lithium copper sulfide (Li3CuS2) (Ibam, No. 72); r2SCAN+rVV10; volume of the unit cell (24 atoms) 379.0 Å³
Mg2GeSiO6 (R3); SevenNet-l3i5 (machine-learned potential); unit-cell volume (hexagonal axes) 286.4 Å³; number of formula units Z 3; volume per atom 9.546 Å³
Nb2CrFe2Ru intermetallic (C2/m, No. 12); PET-OMat-S (machine-learned potential); volume of the unit cell 167.0 Å³; number of atoms in the cell 12; volume per atom 13.92 Å³
TiMnPt2 intermetallic (I4/mmm, No. 139); HSE12s; unit cell volume 121.8 Å³; number of atoms in the cell 8; volume per atom 15.23 Å³
mercury molybdenum selenide (HgMo3Se3) (P6_3/m, No. 176); r²SCAN; unit-cell volume (14 atoms) 352.0 Å³; volume per atom 25.14 Å³
Sn6SiGe5 (Cm, No. 8); GFN1-xTB (tight binding); volume of the conventional unit cell (Z = 2) 671.9 Å³; volume per atom 27.99 Å³
La3BC2F2 (Pnma); r²SCAN; volume of the unit cell 565.4 Å³; number of atoms in the cell 32
L10 MnPd; r²SCAN; cell volume (2 atoms) 29.48 Å³
ZrPd9Au2 intermetallic (P4/mmm, No. 123); r²SCAN; volume of the unit cell 188.6 Å³; number of atoms in the cell 12
Pd3Au7 intermetallic (C2/m, No. 12); r²SCAN; unit cell volume (20 atoms) 333.8 Å³; volume per atom 16.69 Å³
MgLaPd4In2 intermetallic (R-3m, No. 166); GGA-PBEsol; volume of the conventional unit cell (hexagonal axes) 455.5 Å³; number of atoms in the cell 24; volume per atom 18.98 Å³
K2Sb2Al2O7 (P-3m1, No. 164); GGA-PBEsol; unit cell volume (13 atoms) 223.6 Å³; volume per atom 17.20 Å³